Compound	Space group	Method	Remark	Result	measured
monoclinic Fe2ScSbS5	P2_1/m, no. 11	HSE06+D3	-	calculated least direct gap 1.68 eV; density 3.83 g/cm³	-
trigonal Sr3OS2	P-3m1, no. 164	HSE06 hybrid DFT	-	calculated least direct gap 3.95 eV; calculated band gap with spin-orbit coupling 3.44 eV	-
orthorhombic TlZnAlF6	Imma, no. 74	HSE06 hybrid DFT	-	calculated least direct gap 6.77 eV; calculated band gap with spin-orbit coupling 6.40 eV; calculated least direct gap with spin-orbit coupling 6.47 eV	-
arsenopyrite-type FeAsTe	-	HSE06 hybrid DFT	-	calculated least direct gap 1.62 eV; calculated band gap with spin-orbit coupling 1.51 eV	-
C2H8Co3O10S2	P21/c	HSE06 hybrid DFT	-	calculated least direct gap 4.45 eV	-
monoclinic ScGaO3	C2/m, no. 12	HSE06 hybrid DFT	-	calculated least direct gap 5.33 eV; calculated band gap with spin-orbit coupling 5.33 eV; density 4.58 g/cm³; energy above competing phases -10 meV/atom	-
orthorhombic Zr2Se5	Pmmn, no. 59	r2SCAN+rVV10	-	calculated least direct gap 0.70 eV	-
anorpiment (As2S3)	P-1	HSE06 hybrid DFT	-	calculated least direct gap 2.89 eV	As2S3 (phase not stated): smallest direct gap = 2.8 eV (single crystal, absorption)
monoclinic Rb2PuBr2Cl4	C2/m, no. 12	HSE06 hybrid DFT	-	calculated least direct gap 2.75 eV	-
alpha-zirconium fluoride	-	HSE06 hybrid DFT	-	calculated least direct gap 7.41 eV; calculated band gap with spin-orbit coupling 7.40 eV	-
tetragonal Tl2GeI2Cl2	I4/mmm, no. 139	HSE06 hybrid DFT	-	calculated least direct gap 1.93 eV; calculated band gap with spin-orbit coupling 1.87 eV; calculated least direct gap with spin-orbit coupling 1.87 eV	-
orthorhombic C6H4Cl2CoN2	Pnma, no. 62	HSE06 hybrid DFT	-	calculated least direct gap 3.85 eV	-
MgGa2Te4	I-42m	HSE06 hybrid DFT	-	calculated least direct gap 1.37 eV; calculated band gap with spin-orbit coupling 1.08 eV; calculated least direct gap with spin-orbit coupling 1.08 eV	-
tetragonal magnesium germanium phosphide (MgGeP2)	P-4m2, no. 115	HSE06 hybrid DFT	-	calculated least direct gap 1.05 eV; calculated band gap with spin-orbit coupling 1.02 eV	MgGeP2 (sphalerite, F-43m): band gap = 2.0 eV
Ba2CoF6	Cmce	HSE06 hybrid DFT	-	calculated least direct gap 5.22 eV	-
triclinic Cr5O2(PO4)2	P-1, no. 2	HSE06 hybrid DFT	-	calculated least direct gap 3.71 eV	-
tetragonal ZrOS	P4/nmm	HSE06+D3	-	calculated least direct gap 1.47 eV; calculated band gap with spin-orbit coupling 1.41 eV; density 5.86 g/cm³; energy above competing phases -100 meV/atom	ZrOS (cubic, P213): density = 4.87 g/cm³
orthorhombic NH4Be(NH3)F3·NH3	P2_12_12_1, no. 19	r2SCAN+rVV10	-	calculated least direct gap 5.71 eV	-
Rb3BiSe3	P213	HSE06 hybrid DFT	-	calculated least direct gap 2.89 eV; calculated band gap with spin-orbit coupling 2.54 eV; calculated least direct gap with spin-orbit coupling 2.54 eV	-
rhombohedral Cs3Hf3Ge3SbO16	R3m, no. 160	r2SCANh	-	calculated least direct gap 5.23 eV; density 4.65 g/cm³; energy above competing phases 6 meV/atom	-
orthorhombic BaPdS2	Cmcm, no. 63	r2SCANh	-	calculated least direct gap 1.13 eV; calculated band gap with spin-orbit coupling 1.13 eV; density 4.95 g/cm³; energy above competing phases 0 meV/atom	-
monoclinic Cs2CePmSe4	P2/m, no. 10	HSE06 hybrid DFT	4f levels left out	calculated least direct gap 2.73 eV	-
hexagonal Rb3Rh2Br9	P6_3/mmc, no. 194	HSE06 hybrid DFT	-	calculated least direct gap 2.52 eV; calculated band gap with spin-orbit coupling 2.42 eV	-
wurtzite aluminum arsenide	P6_3mc, no. 186	HSE06 hybrid DFT	-	calculated least direct gap 2.53 eV	AlAs (zincblende, F-43m): smallest direct gap = 3.03 eV (300 K, excitonic gap, high impurity content, photoluminescence)